Pd-Cu compound Pd2Cu5 [P6/mmm] by DFT (PBE) => cell volume per atom 13.1 A^3/atom
Rb6OTe2 [P-31m] by r2SCAN+rVV10 => net magnetization 0.00 μB per atom
TaMoN2 [P63/mmc] by DFT (PBEsol) (remark: without LO-TO splitting) => highest phonon wavenumber at q = 0 (without LO–TO splitting) 638 cm-1
Zr-Re-Pb compound Zr6RePb2 [P-62m] by DFT (r2SCAN) => ΔEf -0.28 eV per atom